Calculated properties

Q: What does MACE-MPA-0 (machine-learned potential) give for MgZnGe2As4 (I-4, no. 82)?
A: The cell volume (16 atoms) is 393.2 Å³.

Q: What does r2SCAN meta-GGA give for ZnBe2N2 (Pnma, no. 62)?
A: The cell volume (Z = 4) is 163.0 Å³.

Q: What does optB88-vdW give for HfMo5Ge2 (P-4m2)?
A: The cell volume is 127.9 Å³ and the number of formula units Z is 1.

Task: estimate the r2SCAN meta-GGA result for KRb5Cu2Br4 (C2/m, no. 12).
Answer: cell volume 992.1 Å³ and number of formula units Z 2

Q: What does HSE06+D3 give for Kr (Fm-3m)?
A: The cell volume (4 atoms) is 223.7 Å³ and the volume per atom is 55.94 Å³.

Q: What does r²SCAN+rVV10 give for SnSe (P21/m, no. 11)?
A: The cell volume (4 atoms) is 107.2 Å³ and the volume per atom is 26.80 Å³.

Task: estimate the r2SCAN meta-GGA result for SrAg26F27 (Fm-3m, no. 225).
Answer: cell volume (216 atoms) 3255 Å³

Task: estimate the HSE06 hybrid DFT result for La2Y3SbO8I2 (I4mm, no. 107).
Answer: cell volume 601.2 Å³ and number of atoms in the cell 32

Q: What does PET-OMat-S+D3(BJ) (machine-learned potential) give for In2GaAs2Sb (Cm, no. 8)?
A: The cell volume is 342.7 Å³ and the number of atoms in the cell is 12.

Q: What does r2SCAN meta-GGA give for SrCaCoMoO6 (P42/m, no. 84)?
A: The cell volume (20 atoms) is 237.5 Å³ and the volume per atom is 11.88 Å³.

Q: What does DFT (PBE) give for In2NP (R3m, no. 160)?
A: The cell volume (hexagonal axes) is 252.0 Å³ and the number of atoms in the cell is 12.

Task: estimate the DFT (PBEsol) result for RuIr3 (Pm-3m).
Answer: cell volume 55.53 Å³ and number of atoms in the cell 4

Q: What does r²SCANh give for CsGaHf2O6 (Cmcm, no. 63)?
A: The cell volume is 655.2 Å³, the number of formula units Z is 4 and the volume per atom is 16.38 Å³.

Task: estimate the DFT (PBEsol) result for half-Heusler LuNiSb (F-43m, no. 216).
Answer: cell volume 236.5 Å³ and number of formula units Z 4

Q: What does r2SCAN meta-GGA give for Ba2SrAl2N4 (Pna21)?
A: The cell volume is 613.8 Å³ and the number of atoms in the cell is 36.

Task: estimate the SevenNet-l3i5 (machine-learned potential) result for CdZn2In2O6 (R3m, no. 160).
Answer: cell volume (hexagonal axes, Z = 3) 463.0 Å³

Q: What does CHGNet 0.3.0+D3(BJ) (machine-learned potential) give for Ca2ScVO6 (I4/m, no. 87)?
A: The cell volume is 231.4 Å³ and the number of atoms in the cell is 20.

Task: estimate the PET-MAD-S 1.6 (machine-learned potential) result for HfWN (Cm, no. 8).
Answer: cell volume 241.5 Å³ and number of formula units Z 6

Q: What does r²SCAN+rVV10 give for TlI7 (P2/m, no. 10)?
A: The cell volume is 361.6 Å³, the number of formula units Z is 1 and the volume per atom is 45.20 Å³.

Task: estimate the r2SCAN meta-GGA result for rock-salt TaC (Fm-3m).
Answer: cell volume (8 atoms) 88.85 Å³

Q: What does r²SCAN+rVV10 give for Ca2Pd6Sb (C2/m, no. 12)?
A: The cell volume (Z = 2) is 338.1 Å³.

Q: What does DFT (PBEsol) give for In2SbTe (P4/mmm)?
A: The cell volume is 112.8 Å³, the number of atoms in the cell is 4 and the volume per atom is 28.20 Å³.

Q: What does HSE06 hybrid DFT give for AuSnAs (C2)?
A: The cell volume is 303.5 Å³, the number of formula units Z is 4 and the volume per atom is 25.29 Å³.

Q: What does PET-OMAD-S (machine-learned potential) give for AgLi2CuS2 (P-6m2)?
A: The cell volume (Z = 1) is 93.84 Å³.